## metacinnabar (mercuric sulfide)
DFT-r2SCAN results
cell volume V (8 atoms): 208.3 Å³
volume per atom: 26.04 Å³

## trigonal Ga3BP3Sb (P3m1)
N12 results
cell volume V: 155.5 Å³
number of formula units Z: 1

## L12 Pt3In (Pm-3m)
DFT-PBEsol results
cell volume V: 63.65 Å³
number of formula units Z: 1
volume per atom: 15.91 Å³

## monoclinic ScAlTiO5 (Cm)
DFT-r2SCAN results
cell volume V (Z = 2): 173.4 Å³

## rhombohedral zinc germanium diarsenide (R3m)
DFT-PBE results
cell volume V (hexagonal axes, 12 atoms): 284.2 Å³

## Ni3Ag3Sn2 (P-6m2)
r2SCAN+rVV10 results
cell volume V: 123.2 Å³
number of atoms in the cell: 8

## NbW6 (C2/m)
GFN1-xTB (tight binding) results
cell volume V (14 atoms): 234.8 Å³

## hexagonal Ga6IrTeSe (P-62m)
DFT-r2SCAN results
cell volume V: 362.3 Å³
number of formula units Z: 2
volume per atom: 20.13 Å³

## tetragonal ordered W0.5Mo0.5O3 (P4mm)
PET-OMAD-S (machine-learned potential) results
cell volume V: 111.5 Å³
number of atoms in the cell: 8

## rhombohedral Rb2KAu3Bi2 (R-3m)
DFT-r2SCAN results
cell volume V (hexagonal axes): 812.8 Å³
number of atoms in the cell: 24

## β-cristobalite-type germanium oxide (I-42d)
SevenNet-0 (machine-learned potential) results
cell volume V (Z = 4): 200.6 Å³
volume per atom: 16.71 Å³

## tetragonal Sm2Pt6P3 (I4_1/amd)
DFT-r2SCAN results
cell volume V (Z = 4): 770.9 Å³

## monoclinic AlB2N3 (Cc)
DFT-PBEsol results
cell volume V (Z = 4): 214.3 Å³

## tetragonal YCuGa5 (P4/mmm)
DFT-r2SCAN results
cell volume V (Z = 1): 125.1 Å³

## trigonal CsNaZrF6 (P312)
DFT-r2SCAN results
cell volume V (Z = 1): 187.6 Å³
volume per atom: 20.85 Å³

## tetragonal DyNi9In2 (P4/mbm)
DFT-r2SCAN results
cell volume V: 320.4 Å³
number of atoms in the cell: 24